Computed values

crystal  symmetry  functional  remark  result
cubic perovskite BaNbO3  #221  MACE-MPA-0 (machine-learned potential)  -  unit-cell volume 71.52 Å³; number of atoms in the cell 5
W7Sb4Se14  P-3  r²SCAN+D4  -  volume of the conventional unit cell 1222 Å³; number of formula units Z 2; volume per atom 24.43 Å³
CuAuAgIn  F-43m  PBEsol  -  unit-cell volume 264.7 Å³; number of formula units Z 4
Hf3Ni2Ga  #123  PET-OMat-S (machine-learned potential)  -  cell volume V 100.8 Å³; number of formula units Z 1
L12 FeNi3  #221  PBE  -  unit cell volume 44.46 Å³; number of atoms in the cell 4
BaZn2As2  #123  r²SCAN+rVV10  -  volume of the unit cell (Z = 2) 235.7 Å³
Co3Ru  #194  SevenNet-0 (machine-learned potential)  -  unit cell volume 91.83 Å³; number of atoms in the cell 8; volume per atom 11.48 Å³
SrLaV2O6  #225  r2SCAN  -  unit cell volume (40 atoms) 462.4 Å³
CsNa3Hg4F12  Im-3  r2SCAN  -  unit cell volume 644.8 Å³; number of formula units Z 2
Cs3H2F  Immm  r2SCAN  -  unit cell volume 362.2 Å³; number of formula units Z 2
VMnCoCu  Pmmm  r2SCAN  doubtful  unit-cell volume 48.34 Å³; number of atoms in the cell 4
SrSn3  #221  r2SCAN  -  cell volume 113.8 Å³; number of atoms in the cell 4; volume per atom 28.45 Å³
marcasite-type ruthenium diarsenide  -  MACE-MPA-0 (machine-learned potential)  -  unit cell volume (Z = 2) 102.6 Å³
Zr6CO5  #123  r²SCAN+rVV10  -  unit cell volume (12 atoms) 154.6 Å³
MnCoPdNi  Pmmm  PBE  -  cell volume V (4 atoms) 50.81 Å³
RbAlH2  Cmcm  r2SCAN  -  volume of the unit cell (16 atoms) 341.1 Å³